According to r2SCAN with HSE06 band edges, N on Ge's site in type-II clathrate Ge (Fd-3m) (site 8a at 0.12 0.12 0.12) has a (+1/0) donor level above the valence band of 1.37 eV and a (+1/0) donor level below the conduction band of 0.05 eV. At the r2SCAN with HSE06 band edges level, antisite gallium on the zinc sublattice (GaZn) in tetragonal Ga2GeN4Zn (I-42m, no. 121) shows a (+1/0) donor level above the valence band of 2.96 eV and a (+1/0) donor level below the conduction band of 0.03 eV. According to PBE0, aluminum at the scandium position adjacent to magnesium at the scandium position (AlSc–MgSc) in cubic scandium oxide (Ia-3, no. 206) (remark: the host may rearrange around Al_Sc–Mg_Sc(+1); the host may rearrange around Al_Sc–Mg_Sc(+2)) has a (+2/+1) double donor level above the valence band of 0.76 eV. At the r2SCAN meta-GGA level, silver at the zinc position adjacent to a hydrogen interstitial defect (Ag_Zn–H_i) in zinc-blende ZnS shows a (+1/0) donor level above the valence band of -0.04 eV and a (0/−2) transition level above the valence band of 2.48 eV. At the HSE06 hybrid DFT level, lithium at the cadmium position (LiCd) in tetragonal ordered Mg0.5Cd0.25Zn0.25O (I-42m, no. 121) (remark: further charges may be stable) shows a (0/−1) acceptor level above the valence band of 0.72 eV and a (0/−1) acceptor level below the conduction band of 2.26 eV. At the r2SCAN meta-GGA level, aluminum at the germanium position adjacent to a hydrogen interstitial defect (Al_Ge–H_i) in quartz-type germanium dioxide (remark: the host may rearrange around Al_Ge–H_i(-2); at or just beyond a band edge in HSE06) shows a (0/−2) transition level above the valence band of 4.63 eV. At the r2SCAN meta-GGA level, aluminum at the hafnium position adjacent to titanium at the hafnium position (AlHf–TiHf) in ferroelectric orthorhombic hafnium oxide shows a (0/−1) acceptor level above the valence band of 0.34 eV, a (−1/−2) double acceptor level above the valence band of 3.57 eV and a (−2/−3) triple acceptor level above the valence band of 4.47 eV. According to HSE06 hybrid DFT, iodine at the oxygen position (IO) in a-Ga2O3 (average over sites) (remark: this method failed its lab check; a learned potential made the glass; often metastable; the carrier often lies away from the defect) has a (+1/−1) transition level above the valence band of 3.85 eV and a (+1/−1) transition level below the conduction band of -0.10 eV. At the DD-RSH-CAM level, Br on S's site in KNbS2 (P63/mmc) shows a (+1/0) donor level above the valence band of 0.88 eV and a (+1/0) donor level below the conduction band of 0.48 eV. At the HSE06 hybrid DFT level, antisite gallium on the lutetium sublattice (GaLu) in triclinic GaLu5S9 (P-1, no. 2) (2i Wyckoff site with reduced coordinates (0.04, 0.19, 0.46)) (remark: further charges may be stable) shows a (+2/0) transition level above the valence band of 0.90 eV, a (+2/0) transition level below the conduction band of 1.85 eV, a (0/−1) acceptor level above the valence band of 2.67 eV and a (0/−1) acceptor level below the conduction band of 0.09 eV. At the DD-RSH-CAM level, an oxygen monovacancy (VO) in tetragonal praseodymium oxybromide (P4/nmm, no. 129) (remark: further charges may be stable; 4f levels left out) shows a (+2/+1) double donor level above the valence band of 3.11 eV, a (+2/+1) double donor level below the conduction band of 3.31 eV, a (+1/0) donor level above the valence band of 4.05 eV and a (+1/0) donor level below the conduction band of 2.37 eV. According to HSE06 hybrid DFT, a hydrogen interstitial defect (H_i) in orthorhombic AsGeS (Pnna, no. 52) has a (+1/−1) transition level above the valence band of 1.88 eV and a (+1/−1) transition level below the conduction band of 0.71 eV. According to r2SCAN with HSE06 band edges, a magnesium monovacancy (VMg) in tetragonal BeMgP4Sn2 (I-4, no. 82) (remark: further charges may be stable) has a (+2/+1) double donor level above the valence band of 0.41 eV, a (+2/+1) double donor level below the conduction band of 1.46 eV, a (+1/0) donor level above the valence band of 0.77 eV, a (+1/0) donor level below the conduction band of 1.11 eV, a (0/−2) transition level above the valence band of 1.08 eV and a (0/−2) transition level below the conduction band of 0.80 eV. At the r2SCAN with HSE06 band edges level, a lithium interstitial defect (Li_i) in B1 magnesium sulfide shows a (+1/0) donor level above the valence band of 3.78 eV and a (+1/0) donor level below the conduction band of 0.02 eV. At the HSE06 hybrid DFT level, nitrogen at the oxygen position (NO) in hexagonal BaGeO9Si3 (P-6c2, no. 188) (Wyckoff position 6k (0.41, 0.26, 0.25)) shows a (0/−1) acceptor level above the valence band of 2.29 eV and a (0/−1) acceptor level below the conduction band of 3.71 eV. According to HSE06 hybrid DFT, an yttrium monovacancy (VY) in orthorhombic AlSr2Te5Y (Cmc2_1, no. 36) has a (−1/−3) transition level above the valence band of 1.12 eV and a (−1/−3) transition level below the conduction band of 0.65 eV.